crystal & space group & system & theory & remark & result \\
\hline
Pa2CCl2 & R-3m & - & r²SCAN+rVV10 & - & V/N 21.4 Å3/atom \\
P63/mmc Ti2AlC(0001) on Cmcm CaSO4(001) & - & - & r²SCAN+rVV10 & - & shortest nearest-neighbor distance across the interface 1.98 Å; interfacial dipole 2.41 eV \\
Ba3PoO6 & No. 14 & - & DFT (r2SCAN) & - & E_hull 0.0 meV per atom; cohesive energy (E_coh) 4.80 eV/atom; calculated density 6.59 g/cm^3; formation energy per atom including spin-orbit coupling -2.197 eV/atom \\
Na3BiO3 & No. 217 & electrons & r²SCAN+SOC & The electrons are so heavy that they may hop rather than move in bands, which the calculation assumes & thermopower S with 1e+18 carriers/cm³ at 300 K -729 uV/K; thermopower S with 1e+19 carriers/cm³ at 300 K -531 uV/K; thermopower S with 1e+20 carriers/cm³ at 300 K -332 uV/K; thermopower S with 1e+21 carriers/cm³ at 300 K -124 uV/K \\
MgSiAs2 (001)/BeTe (100) junction, coincidence cell 2 & - & - & r²SCAN+rVV10 with HSE06 band edges & not checked against measurements & valence band offset (MgSiAs2 relative to BeTe) -0.40 eV; conduction band offset (MgSiAs2 relative to BeTe) -1.02 eV \\
Pd (111)/Cr (111) junction & - & - & r²SCAN+rVV10 & - & work of separation (WoS) 4.32 J/m^2; shortest nearest-neighbor distance across the interface 2.47 Å; work function difference (Pd minus Cr) 1.59 eV \\
Ta2MoO6 & No. 136 & - & r²SCAN+U & - & E_hull 80 meV per atom; calculated density 8.56 g/cm^3; formation energy per atom including spin-orbit coupling -2.785 eV/atom \\
C3H6N10Se3 & No. 1 & at a pressure of 2 GPa & rVV10 & - & V/N 11.0 Å3/atom \\
Te2SO7 & No. 31 & - & DFT (r2SCAN) & - & Tr(ε∞)/3 3.80; average total dielectric constant (electronic + ionic) 14.7; mean polar phonon frequency 55 meV; average phonon energy ⟨ħω⟩ 53 meV \\
Y4GaCSb & No. 63 & - & DFT (r2SCAN) & - & DOS at EF with SOC 0.12 per eV per atom \\
Ca4Pd3Au & No. 123 & - & DFT (r2SCAN) & - & calculated Eg^SOC 0.00 eV \\
Cd6RhO8 & No. 225 & - & DFT (r2SCAN) & - & intensity reflection coefficient at 450 nm 19 %; intensity reflection coefficient at 550 nm 18 %; intensity reflection coefficient at 633 nm 17 %; intensity reflection coefficient at 650 nm 17 % \\
Sc2VAsO8 & No. 82 & - & hybrid DFT (HSE06) & - & V/N 10.4 Å3/atom \\
Mg4TiN4 & No. 63 & - & DFT (r2SCAN) & - & elastic shear modulus 62 GPa; Young's modulus 162 GPa \\
Al2SiO5 & Pnnm & O vacancy, site 4g at 0.08 0.14 0 & r²SCAN with HSE06 band edges & further charges may be stable & FWHM at 300 K of the luminescence from hole capture by a centre of charge +1 0.98 eV \\
La2Au3In5 & No. 36 & - & DFT (r2SCAN) & - & 5s orbital population per In atom (occupied states) 1.2; normalized first moment of the occupied In 5s projected density of states about EF -5.64 eV; 5p orbital population per In atom (occupied states) 2.1; normalized first moment of the occupied In 5p projected density of states about EF -2.96 eV \\